DFT results

According to HSE06 + SOC, valence-band holes in InGa₅As₄ (R3m) has a S at carrier concentration 1e+20 cm⁻³ and T = 600 K of 0 μV K⁻¹ and a S at carrier concentration 1e+21 cm⁻³ and T = 600 K of 3 μV K⁻¹.
According to HSE06 + SOC, free carriers (electrons) in La₂Hf₂O₅S₂ (I4/mmm) has a S at carrier concentration 1e+18 cm⁻³ and T = 600 K of -535 μV K⁻¹, a S at carrier concentration 1e+19 cm⁻³ and T = 600 K of -337 μV K⁻¹ and a S at carrier concentration 1e+20 cm⁻³ and T = 600 K of -142 μV K⁻¹.
At the r²SCAN + SOC level, electrons in RbAuF4 (I4/mcm) (remark: The electrons are so heavy that they may hop rather than move in bands, which the calculation assumes) shows a S at carrier concentration 1e+18 cm⁻³ and T = 600 K of -788 μV K⁻¹, a S at carrier concentration 1e+19 cm⁻³ and T = 600 K of -590 μV K⁻¹, a S at carrier concentration 1e+20 cm⁻³ and T = 600 K of -391 μV K⁻¹ and a S at carrier concentration 1e+21 cm⁻³ and T = 600 K of -192 μV K⁻¹.
At the HSE06 + SOC level, free carriers (electrons) in In₄GeS₃ (I4/mmm) shows a S at carrier concentration 1e+18 cm⁻³ and T = 600 K of -5 μV K⁻¹, a S at carrier concentration 1e+19 cm⁻³ and T = 600 K of -5 μV K⁻¹, a S at carrier concentration 1e+20 cm⁻³ and T = 600 K of -5 μV K⁻¹ and a S at carrier concentration 1e+21 cm⁻³ and T = 600 K of -3 μV K⁻¹.